Computed values

Task: estimate the r²SCAN with HSE06 band edges result for a vacant O site in Ba5Pt2O9 (P321, #150) (site 6g at 0.18 0.49 0.47, in the growth that favours it most) (remark: further charges may be stable).
Answer: E_f(q = +1, EF = E_VBM) 0.16 eV and E_f(q = 0, EF = E_VBM) 1.16 eV

Task: estimate the r²SCAN+rVV10 result for UAsTe (P4/nmm, #129).
Answer: unscreened Drude plasma energy 3.58 eV, minimum unscreened plasma energy over polarizations 0.62 eV, lowest plasmon energy ħω_pl 16.80 eV, solar absorptivity of the opaque material 54 %, visible light transmittance of a 10 nm film 45 % and width of the photon-energy range with hyperbolic dispersion 0.00 eV

Experiment gives undoped YCuO2 (phase not stated) an optical gap of 3.5 eV.
Task: estimate the HSE06 result for Ba replacing Y in 2H-YCuO2 (P63/mmc, #194) (1 in 8).
Answer: calculated widest DOS gap near the Fermi level EF 3.996 eV and calculated energy of the lowest unoccupied state relative to the highest occupied state 0.000 eV

Task: estimate the r2SCAN result for HfRhAu2 (Cmcm).
Answer: shortest Au–Au bond length 2.80 angstrom and NN Hf–Rh separation 2.80 angstrom

Task: estimate the r²SCAN with spin–orbit coupling result for electrons in CdSiSb2 (I-42d) (remark: The undoped crystal's own electrons and holes change the coefficient by 10 μV/K or more up to 10¹⁸ per cm³ at 900 K, and the second set's often at heavier doping and lower temperature too. Those values hang on the gap, and on giving electrons and holes the same relaxation time. r2SCAN usually makes a gap too narrow. HSE06 gives these bands a gap of 0.84 eV).
Answer: thermopower S with 1e+18 carriers/cm³ at 900 K -376 uV/K, thermopower S with 1e+19 carriers/cm³ at 900 K -373 uV/K, thermopower S with 1e+20 carriers/cm³ at 900 K -225 uV/K and thermopower S with 1e+21 carriers/cm³ at 900 K -99 uV/K

Q: What does r2SCAN give for Hf4CuAlN2 (P-6m2, #187)?
A: The n(N 2p) per atom summed over filled states is 4.0 and the N 2p-band center vs. EF (occupied states) is -5.58 eV.

Q: What does HSE06 give for Ru2RhAl3 (Cmmm, #65)?
A: The electronic DOS in a window of about ±0.2 eV centered on the Fermi energy is 0.292 states/eV per atom.

Task: estimate the r²SCAN+rVV10 result for ZrH2(101) [I4/mmm]/ZrSe3(001) [P21/m] (remark: this method failed a lab check: work of separation).
Answer: interface separation energy 1.19 J/m^2

Task: estimate the PBEsol result for YMoC2 (Pnma, #62).
Answer: E_form -0.33 eV per atom

Q: What does HSE06 with spin–orbit coupling give for holes in zinc-blende mercuric telluride?
A: The highest power factor normalised by the relaxation time at 600 K with a Seebeck coefficient of magnitude no less than 100 microvolts per K is 11 ×10¹⁰ W/(m K² s) and the highest power factor normalised by the relaxation time at 900 K with a Seebeck coefficient of magnitude no less than 100 microvolts per K is 24 ×10¹⁰ W/(m K² s).

Q: What does r2SCAN give for GaPaV2O8 (Cmmm, #65)?
A: The principal component of the electric field gradient at the gallium site is -0.73 ×10²¹ V/m², the Ga-site field-gradient asymmetry parameter is 0.60, the abs(CQ) for Ga is 3.02 MHz, the highest-frequency Ga NQR line is 1.60 MHz, the principal component of the electric field gradient at the vanadium site is 1.49 ×10²¹ V/m² and the V-site field-gradient asymmetry parameter is 0.73.

Q: What does r²SCAN+U give for the V 2p3/2 core level of MgCrV(PO4)2F2 (P-1)?
A: The binding energy with respect to the top of the valence band is 515.27 eV.

Task: estimate the r2SCAN result for CrNb3Se6 (P6322).
Answer: elastic stiffness constant C11 168 GPa, elastic stiffness constant C12 42.8 GPa, elastic stiffness constant C13 33.3 GPa, elastic stiffness constant C33 107 GPa and elastic stiffness constant C44 56.5 GPa

Task: estimate the HSE06 result for VRuCoSi3 (R3m, #160) (-2% biaxial strain in the (0001) plane).
Answer: calculated band gap 0.00 eV

Q: What does PET-OMat-S (machine-learned potential) give for Hf7P3 (P63mc, #186)?
A: The Voigt–Reuss–Hill shear modulus is 34.97 GPa, the E_Hill is 96.57 GPa, the elastic tensor component C11 is 191.1 GPa, the elastic tensor component C12 is 127.2 GPa, the elastic tensor component C13 is 113.2 GPa and the elastic tensor component C33 is 146.6 GPa.

Task: estimate the HSE06 result for LiZn2V3O8 (C2/c, #15).
Answer: calculated band gap 2.04 eV

Task: estimate the r2SCAN result for Fe4Co8Ga3Ge (R-3m, #166).
Answer: n(Fe 3d) per atom summed over filled states 6.6, Fe 3d-band center vs. EF (occupied states) -3.28 eV, n(Co 3d) per atom summed over filled states 7.9, Co 3d-band center vs. EF (occupied states) -2.16 eV, n(Ga 4s) per atom summed over filled states 1.3 and Ga 4s-band center vs. EF (occupied states) -7.82 eV

Q: What does r2SCAN give for CaMgGa2 (P4/mmm)?
A: The spectral position of the reflectivity minimum is 440 nm and the R_min at the reflectivity dip is 46 %.

Task: estimate the r2SCAN result for CsAgTe2 (C2/m, #12).
Answer: r2SCAN band gap before spin-orbit correction 0.42 eV

Q: What does r2SCAN give for La2PdGe (P21/m, #11)?
A: The n(La 5d) per atom summed over filled states is 2.0, the La 5d-band center vs. EF (occupied states) is -2.00 eV, the n(La 4f) per atom summed over filled states is 0.2, the La 4f-band center vs. EF (occupied states) is -1.58 eV, the n(Pd 4d) per atom summed over filled states is 9.2 and the Pd 4d-band center vs. EF (occupied states) is -3.29 eV.

Q: What does HSE06 with spin–orbit coupling give for electrons in Sn3O4 (Pbam)?
A: The thermopower S with 1e+18 carriers/cm³ at 300 K is -618 uV/K, the thermopower S with 1e+19 carriers/cm³ at 300 K is -420 uV/K, the thermopower S with 1e+20 carriers/cm³ at 300 K is -225 uV/K and the thermopower S with 1e+21 carriers/cm³ at 300 K is -56 uV/K.

Q: What does r2SCAN give for a (001)-oriented Li2EuGeSe4 surface (I-42m, #121)?
A: The surface energy γ is 0.51 J/m^2.

Q: What does HSE06 give for Li2ThSnS4 (P2/m, #10)?
A: The calculated smallest valence-to-conduction band separation at the same k-point is 1.74 eV, the calculated band-gap energy (incl. SOC) is 1.55 eV and the calculated lowest direct energy gap with spin–orbit effects is 1.74 eV.

Q: What does r²SCAN with spin–orbit coupling give for monoclinic zirconium dioxide (P21/c, #14)?
A: The VB spin splitting is 0.00 meV, the linear-in-k valence-band spin-splitting parameter is 0.00 eV Å, the spin splitting of the conduction band is 0.00 meV and the spin-splitting strength α in the conduction band is 0.00 eV Å.